DFT results

PET-MAD-S 1.6 (machine-learned potential) gives cubic ScTiIr$_{4}$ (F$\bar{4}$3m) a volume of the unit cell of 388.9 Å³, a number of formula units Z of 4 and a volume per atom of 16.20 Å³. DFT (r2SCAN) predicts that trigonal Co$_{2}$Al$_{2}$Ga (P$\bar{3}$m1) has a conventional cell volume (Z = 1) of 66.72 Å³. r2SCAN+rVV10 gives anti-Ruddlesden-Popper Sr4P2O (I4/mmm) a volume of the unit cell (Z = 2) of 364.8 Å³ and a volume per atom of 26.06 Å³. BLYP gives Ag (Fm-3m) a conventional cell volume (4 atoms) of 77.08 Å³. DFT-LDA gives tetragonal SrAu$_{4}$Bi$_{4}$ (I4/m) a unit cell volume (Z = 2) of 464.6 Å³ and a volume per atom of 25.81 Å³. DFT (r2SCAN) gives CsBiMo2O8 (P-3) a cell volume (12 atoms) of 262.0 Å³. DFT (r2SCAN) predicts that rhombohedral IrNi (R$\bar{3}$m) has a unit cell volume (hexagonal axes, Z = 3) of 75.76 Å³. BKS (force field) predicts that monoclinic silicon dioxide (SiO$_{2}$) (C2/m) has a cell volume (18 atoms) of 144.0 Å³. DFT (r2SCAN) predicts that monoclinic La$_{3}$Ga$_{4}$Sn$_{2}$ (C2/m) has a conventional cell volume of 465.6 Å³, a number of formula units Z of 2 and a volume per atom of 25.87 Å³. optB88-vdW gives chalcopyrite copper indium ditelluride a cell volume V (Z = 4) of 498.6 Å³. DFT (r2SCAN) predicts that Zr5Ga2Al (I4/mcm) has a unit cell volume of 663.0 Å³ and a number of atoms in the cell of 32. hybrid DFT (HSE06) predicts that orthorhombic ZrRuAuZn (Pmmm) has a cell volume V of 65.00 Å³ and a number of formula units Z of 1. DFT-LDA predicts that rhombohedral Mo$_{6}$AgS$_{8}$ (R$\bar{3}$) has a cell volume (hexagonal axes, Z = 3) of 776.0 Å³. r2SCAN+rVV10 gives urea (CH4ON2) (P-421m) a unit-cell volume (16 atoms) of 139.0 Å³. MACE-MPA-0 (machine-learned potential) gives monoclinic Mg$_{2}$Cd$_{6}$S$_{3}$Se$_{5}$ (Cm) a cell volume of 895.6 Å³, a number of formula units Z of 2 and a volume per atom of 27.99 Å³. MACE-MPA-0 (machine-learned potential) gives rhombohedral InSc$_{2}$GaO$_{6}$ (R3) a cell volume V (hexagonal axes) of 354.3 Å³ and a number of atoms in the cell of 30. DFT-LDA gives tetragonal Li$_{2}$LaAlO$_{4}$ (I$\bar{4}$2m) a cell volume V of 172.5 Å³ and a number of formula units Z of 2. DFT (r2SCAN) predicts that triclinic LiTiGeBO$_{6}$ (P1) has a unit cell volume of 245.0 Å³ and a number of atoms in the cell of 20. SevenNet-l3i5 (machine-learned potential) gives rhombohedral InGaO$_{3}$ (R32) a unit cell volume (hexagonal axes) of 349.4 Å³ and a number of atoms in the cell of 30. r2SCAN+rVV10 predicts that tetragonal Bi$_{15}$Po$_{2}$O$_{16}$Cl$_{15}$ (P4mm) has a volume of the conventional unit cell (Z = 1) of 918.7 Å³. GFN1-xTB (tight binding) gives monoclinic SnSi$_{5}$C$_{6}$ (Cm) a cell volume of 277.1 Å³ and a number of atoms in the cell of 24. DFT (r2SCAN) gives M'-LuTaO4 (P2/c) a conventional cell volume of 143.5 Å³ and a number of atoms in the cell of 12. optB86b-vdW gives trigonal cuprous iodide (CuI) (P$\bar{3}$m1) a cell volume of 105.6 Å³ and a number of formula units Z of 2. DFT (PBEsol) gives cubic Sr$_{6}$SnPbO$_{2}$ (Fm$\bar{3}$m) a unit-cell volume of 1069 Å³ and a number of formula units Z of 4.